Simulation summary

GGA-PBEsol run on monoclinic Au6Fr2S3Se (Cm, no. 8) finished: longitudinal acoustic velocity (polycrystalline average) = 1.488 km/s, transverse elastic wave velocity in the polycrystal = 0.788 km/s, Debye temperature Θ_D from the average sound velocity = 84.72 K
PET-OMat-S (machine-learned potential) run on cubic AsCoPt (F-43m, no. 216), at the lattice parameters of CoNiAs finished: longitudinal acoustic velocity (polycrystalline average) = 5.508 km/s, transverse elastic wave velocity in the polycrystal = 1.955 km/s, Debye temperature Θ_D from the average sound velocity = 279.6 K
GGA-PBEsol run on orthorhombic AgBaInSn2 (Imm2, no. 44) finished: longitudinal acoustic velocity (polycrystalline average) = 3.256 km/s, transverse elastic wave velocity in the polycrystal = 1.614 km/s, Debye temperature Θ_D from the average sound velocity = 178.1 K
GGA-PBEsol run on monoclinic Al3AsIn4P6 (Cm, no. 8) finished: longitudinal acoustic velocity (polycrystalline average) = 5.487 km/s, transverse elastic wave velocity in the polycrystal = 3.006 km/s, Debye temperature Θ_D from the average sound velocity = 348.6 K